formula & space group & functional & formation energy [eV per atom] \\
\hline
Li2AgBiO4 & C2/c & DFT (r2SCAN) & -1.2 \\
niobium indium carbide MAX phase & P6$_3$/mmc & PET-MAD-S 1.6 (machine-learned potential) & -0.5 \\